Simulation summary

crystal, symmetry, system, theory, remark, result
Al(OH)₂Cl·2H₂O, C2/c, n-type carriers, r²SCAN+SOC, -, Seebeck coefficient at 300 K (doping 1e+18 per cm³) -401 μV/K; Seebeck coefficient at 300 K (doping 1e+19 per cm³) -210 μV/K; Seebeck coefficient at 300 K (doping 1e+20 per cm³) -67 μV/K
NaSH, P21/m, electrons, HSE06+SOC, -, Seebeck coefficient at 300 K (doping 1e+18 per cm³) -363 μV/K; Seebeck coefficient at 300 K (doping 1e+19 per cm³) -176 μV/K; Seebeck coefficient at 300 K (doping 1e+20 per cm³) -51 μV/K
C₆H₄BrCu₂N₅, Cc, n-type carriers, r²SCAN+SOC, "The undoped crystal's own electrons and holes change the coefficient by 10 μV/K or more up to 10¹⁸ per cm³ at 900 K, and the second set's often at heavier doping and lower temperature too. Those values hang on the gap, and on giving electrons and holes the same relaxation time. r2SCAN usually makes a gap too narrow; The electrons are so heavy that they may hop rather than move in bands, which the calculation assumes", Seebeck coefficient at 300 K (doping 1e+18 per cm³) -715 μV/K; Seebeck coefficient at 300 K (doping 1e+19 per cm³) -516 μV/K; Seebeck coefficient at 300 K (doping 1e+20 per cm³) -318 μV/K; Seebeck coefficient at 300 K (doping 1e+21 per cm³) -130 μV/K
NaLi₃N₄H₈, I-4, n-type carriers, r²SCAN+SOC, -, Seebeck coefficient at 300 K (doping 1e+18 per cm³) -417 μV/K; Seebeck coefficient at 300 K (doping 1e+19 per cm³) -225 μV/K; Seebeck coefficient at 300 K (doping 1e+20 per cm³) -76 μV/K